First-principles data

| Formula | Space group | Theory | Unit cell volume (Z = 2) [Å³] |
|---|---|---|---|
| Mg$_{3}$Cu$_{6}$AlGa$_{2}$ | C2/m | DFT-PBEsol | 331.1 |